Calculated properties

Task: estimate the r2SCAN result for Be1 Cu2 S4 Si1 (space group I$\bar{4}$2m).
Answer: mean on-site interatomic force constant (IFC) for Cu 78 N/m, mean on-site interatomic force constant (IFC) for Be 111 N/m, mean on-site interatomic force constant (IFC) for Si 274 N/m and mean on-site interatomic force constant (IFC) for S 184 N/m

Q: What does r2SCAN+rVV10 give for the orthorhombic BiTi$_{8}$O$_{7}$ (010)/loellingite FeAs$_{2}$ (010) interface?
A: The shortest interatomic distance across the interface is 2.62 Å and the dipole potential step across the interface is -1.78 eV.

Q: What does r2SCAN+D3(BJ) give for Nb1 Pt1 S2 Se2 (space group Pm) (2 GPa)?
A: The electronic DOS in a window of about ±0.2 eV centered on the Fermi energy is 0.476 states/eV per atom.

Task: estimate the r2SCAN shifted to the HSE06 gap result for Hf1 Li3 Se8 Y3 (space group R$\bar{3}$m).
Answer: theoretical excess of the optical onset over the energy gap 0.46 eV, threshold energy for direct absorption of 10 per micrometer 3.29 eV, direct absorption coefficient at 589 nm 0.00 per μm and ideal solar cell efficiency for a 0.5 μm thick absorber with direct absorption only 10.4 %

Task: estimate the r2SCAN result for Cu1 F2 I1 Tl1 (space group P2$_{1}$/m).
Answer: energy above hull (E$_{hull}$) 61 meV per atom, cohesion energy 3.15 eV per atom, calculated density 6.60 g/cm³ and ΔH$_{f}$ (incl. SOC) -1.311 eV per atom

Q: What does MACE-MPA-0 (machine-learned potential) give for Au1 In2 Pt1 Ti2 (space group P$\bar{6}$m2)?
A: The min. optical phonon freq. at Γ (imag. as negative) is 41.51 cm-1.

Task: estimate the r2SCAN result for Cd1 Co3 N1 (space group Pm$\bar{3}$m).
Answer: modulus of rigidity (G) 96 GPa and modulus of elasticity in tension 249 GPa

Q: What does r2SCAN give for Mo5B3 (space group I4/mcm)?
A: The Mo 4d PDOS per atom integrated over occupied states is 5.1, the DOS-weighted average of E − E$_{F}$ over occupied Mo 4d states is -3.50 eV, the B 2p PDOS per atom integrated over occupied states is 2.5 and the DOS-weighted average of E − E$_{F}$ over occupied B 2p states is -4.40 eV.

Q: What does r2SCAN+rVV10 give for Mn2 S5 Si1 Zn1 (space group C2)?
A: The theoretical bandgap is 2.5 eV.

Q: What does r2SCAN+rVV10 give for C1 Fe1 La2 (space group Immm)?
A: The exfoliation energy is 63.8 meV/Å², the energy of exfoliation is 222 meV per atom, the monolayer density of states at the Fermi level is 0.64 per eV per atom, the Φ$_{monolayer}$ is 3.02 eV and the vertical distance between the top and bottom atoms of a layer is 3.55 Å.

Task: estimate the r2SCAN result for Ce3 N8 Pm4 Y1 (space group R$\bar{3}$m).
Answer: formation energy from the elements -1.7 eV per atom

Q: What does HSE06 give for Ag1 C2 F12 Fe2 O4 Sn1 (space group C2/m)?
A: The theoretical direct gap E$_{g}$^dir is 3.41 eV.